Calculated properties

Crystal & Symmetry & Functional & √⟨u²⟩ per Cartesian component for Cr at 0 K [angstrom] & √⟨u²⟩ per Cartesian component for Sn at 0 K [angstrom] & √⟨u²⟩ per Cartesian component for O at 0 K [angstrom] \\
\hline
CrSnO4 & P21/c & r2SCAN+U & 0.036 & 0.030 & 0.052 \\